Computed values

Q: What does HSE give for the thallium gallium aluminum arsenide TlGa2AlAs4 (space group I-42m)?
A: The calculated direct gap E_g,dir is 0.911 eV, the hole conductivity effective mass (directional harmonic mean) is 0.125 m_0, the isotropic shear modulus μ (Hill approximation) is 39.68 GPa, the modulus of elasticity (Hill average) is 99.18 GPa, the C11 is 101.8 GPa and the C12 is 47.41 GPa.

Q: What does HSE give for the calcium silver germanide CaAg6Ge2 (space group P4/mmm) (+2% biaxial strain in the (001) plane, other dimensions held)?
A: The density of states within about 0.2 eV of the Fermi energy is 0.235 states/eV per atom, the E(ε) − E(0) is 7.234 meV per atom and the average in-plane stress (tensile positive) is 2.752 GPa.

Task: estimate the r2SCAN with spin–orbit coupling result for the iron nickel boride Fe3Ni20B6 (space group Fm-3m).
Answer: spin part of the magnetisation 0.60 T

Q: What does r2SCAN+rVV10 give for IrBrF2 (space group C2/m)?
A: The monolayer electron affinity is 4.29 eV, the single-layer thickness (outermost atoms, center to center) is 2.67 Å, the bulk interlayer spacing is 4.90 Å and the minimum interatomic separation between neighbouring layers is 3.11 Å.